crystal  space group  theory  result
tetragonal lanthanum lutetium aluminum oxide LaLuAl2O6  P4/mmm  DFT (PBE)  volume of the unit cell (Z = 1) 104.7 Å³
orthorhombic manganese silver arsenide Mn5AgAs2  Amm2  r2SCAN+rVV10  volume of the unit cell 260.2 Å³; number of formula units Z 2